formula; space group; theory; result
MnRu; Pm-3m; DFT-r2SCAN; "Mn 3d contribution to N(EF) in states per eV per Mn atom 0.24; Ru 4d contribution to N(EF) in states per eV per Ru atom 0.54"
tetragonal PtIrBa2N; P4/mmm, no. 123; r2SCAN+rVV10; "Ba 5d contribution to N(EF) in states per eV per Ba atom 0.14; Ir 5d contribution to N(EF) in states per eV per Ir atom 0.37; Pt 5d contribution to N(EF) in states per eV per Pt atom 0.064; N 2p contribution to N(EF) in states per eV per N atom 0.22"
rhombohedral AuNb2C; R3m, no. 160; DFT-r2SCAN; "Nb 4d contribution to N(EF) in states per eV per Nb atom 1.02; Au 5d contribution to N(EF) in states per eV per Au atom 0.21; C 2p contribution to N(EF) in states per eV per C atom 0.13"
orthorhombic BiRhY; Pnma, no. 62; DFT-r2SCAN; "Y 4d contribution to N(EF) in states per eV per Y atom 0.48; Rh 4d contribution to N(EF) in states per eV per Rh atom 0.51; Bi 6s contribution to N(EF) in states per eV per Bi atom 0.028; Bi 6p contribution to N(EF) in states per eV per Bi atom 0.33"